First-principles data

* V5Mo4Co in P4/mmm: r2SCAN L* 81, a* 1, CIELAB b* 1, C*$_{ab}$ 2
* Zr$_6$RhIn in R-3, rhombohedral: r2SCAN L* 82, a* 0.00, CIELAB b* 5, C*$_{ab}$ 5
* MnCoRuGa in F-43m, cubic: r2SCAN L* 78, a* 1, CIELAB b* 0.00, C*$_{ab}$ 1
* EuZnGe in P63/mmc: r2SCAN L* 74, a* -2, CIELAB b* 5, C*$_{ab}$ 5